Simulation summary

crystal; symmetry; functional; remark; result
InGaCl6; C2; r2SCAN+D3(BJ); -; "unit cell volume 393.7 Å³; number of atoms in the cell 16; volume per atom 24.61 Å³"
Co2PdNi; R-3m, rhombohedral; DFT (PBEsol); -; unit cell volume (hexagonal axes, Z = 6) 278.8 Å³
Hg6S2Te3Se; Cm, monoclinic; DFT (PBEsol); doubtful; "unit cell volume 729.1 Å³; number of formula units Z 2; volume per atom 30.38 Å³"
La4Cu5Sb8; P4mm, tetragonal; r2SCAN meta-GGA; -; "unit cell volume (Z = 1) 411.9 Å³; volume per atom 24.23 Å³"